Q: What does r²SCAN give for PtSiBi [C2/m]?
A: The absorption cross section per particle volume (C_abs/V) for a small sphere immersed in water, 400 to 700 nm is 13 μm²/μm³ and the absorption cross section per particle volume (C_abs/V) for a small sphere immersed in water, 700 to 1350 nm is 4.8 μm²/μm³.